Simulation summary

According to DD-r2SCANH with spin-orbit coupling, palmierite-type Ba₃Nb₂O₈ has an excess of the least direct gap over the band gap by DD-r2SCANH of 0.08 eV.

According to DD-r2SCANH with spin-orbit coupling, GaVO₄ (gallium vanadate) (I4̄, #82) has an excess of the least direct gap over the band gap by DD-r2SCANH of 0.26 eV.

At the DD-r2SCANH with spin-orbit coupling level, CdO₂Sr (Pnma, #62) shows an excess of the least direct gap over the band gap by DD-r2SCANH of 0.08 eV.

At the DD-r2SCANH with spin-orbit coupling level, Ag₂AlBSe₄ (I4̄, #82) shows an excess of the least direct gap over the band gap by DD-r2SCANH of 0.01 eV.

At the DD-r2SCANH with spin-orbit coupling level, BiRbSn (C222₁, #20) shows an excess of the least direct gap over the band gap by DD-r2SCANH of 0.06 eV.

According to DD-r2SCANH with spin-orbit coupling, AlNOZn (Pca2₁, #29) has an excess of the least direct gap over the band gap by DD-r2SCANH of 0.00 eV.

According to DD-r2SCANH with spin-orbit coupling, Ag₂CdS₂Se₂Si (C2, #5) has an excess of the least direct gap over the band gap by DD-r2SCANH of 0.12 eV.

At the DD-r2SCANH with spin-orbit coupling level, Ca₄O₉Ta₂ (P3̄c1, #165) shows an excess of the least direct gap over the band gap by DD-r2SCANH of 0.00 eV.

At the DD-r2SCANH with spin-orbit coupling level, LaTiO2N (I212121) shows an excess of the least direct gap over the band gap by DD-r2SCANH of 0.03 eV.

According to DD-r2SCANH with spin-orbit coupling, B₆O₁₈SnSr₇ (R3̄, #148) has an excess of the least direct gap over the band gap by DD-r2SCANH of 0.07 eV.

According to DD-r2SCANH with spin-orbit coupling, O₇P₂RbY (P2₁/c, #14) has an excess of the least direct gap over the band gap by DD-r2SCANH of 0.06 eV.

According to DD-r2SCANH with spin-orbit coupling, LiInMo₂O₈ (lithium indium molybdate) (C2/c, #15) has an excess of the least direct gap over the band gap by DD-r2SCANH of 0.00 eV.